{"compound": "Ag2HfF7", "space_group": "C2/c", "method": "r2SCAN", "electron m* at 3° relative to the a axis [m₀]": 2.0, "effective mass of electrons along the crystallographic b axis [m₀]": 11, "me* (3° from c*) [m₀]": 34}
{"compound": "BaCu4O4", "space_group": "P4/nbm", "method": "r2SCAN", "TMF [K]": 399, "Curie–Weiss temperature [K]": 385, "energy width of the spin-wave spectrum [meV]": 794}